Simulation summary

| formula | space group | theory | remark | result |
|---|---|---|---|---|
| orthorhombic Rb3In2As2 | Immm, no. 71 | r2SCAN+rVV10 | - | total spin moment per formula unit 0.00 μB |
| orthorhombic PbPa2F11 | Ibam, no. 72 | r2SCAN | - | net magnetic moment 1.00 μB/formula unit |
| orthorhombic WO3 | Aem2, no. 39 | HSE06 | - | net magnetisation 0.00 μB per formula unit |
| orthorhombic Na3PO4 | Pmn21, no. 31 | r2SCAN | - | net magnetisation 0.00 μB per formula unit |
| tetragonal CuTaCo2 | P4/mmm, no. 123 | PBEsol | - | net magnetic moment 0.00 μB per formula unit |
| AgScMnCl6 | P312 | HSE06 | another spin order may be lower | total magnetization per formula unit 5.00 μ_B |
| FeSnNi6 | P4/mmm | WC | another spin order may be lower | magnetic moment per formula unit 4.99 μB |
| Rb2Zr3Te6 | C2/m | r2SCAN+rVV10 | - | total magnetic moment 0.00 μB/formula unit |
| CsFeO2 | Pbca | r2SCAN+U | - | net magnetisation 0.00 μB per formula unit |
| CdSi5As2 | P-4m2 | r2SCAN+rVV10 | - | net magnetic moment 0.00 μB per formula unit |
| Gd7O3N5 | R3m | PBE | - | net magnetisation 35.00 μB per formula unit |
| triclinic Zn2Cr5(PO4)6 | P-1, no. 2 | r2SCAN+rVV10 | - | total magnetic moment 0.00 μB/formula unit |